Calculated properties

monoclinic Ba₂CuMoO₆ in C2/m, #12 | r²SCAN shifted to the HSE06 gap | refractive index at 589 nm nearly parallel to a*: 2.22 | RI at 589 nm (along b): 2.29 | RI at 589 nm (3° from the c axis): 2.37
amorphous Al₂O₃/GaSb interface | r²SCAN with hybrid band edges (remark: a learned potential made the glass; this method failed its lab check) | Ec(insulator) - Ec(semiconductor): 2.362 eV | Ev(semiconductor) - Ev(insulator): 4.372 eV
Lu3LiAl2 in P4/mmm | PET-MAD-S 1.6 (machine-learned potential) | Hill-averaged shear modulus GH: 31.51 GPa | E_VRH: 79.19 GPa | elastic tensor component C11: 78.30 GPa | elastic tensor component C12: 40.27 GPa | elastic tensor component C13: 43.21 GPa | elastic tensor component C33: 78.20 GPa
monoclinic Mg₂NbN₃ in C2/c, #15, Nb vacancy, in the growth that favours it most | r²SCAN with HSE06 band edges (remark: further charges may be stable) | defect formation energy E^f for a mid-gap Fermi level: 6.00 eV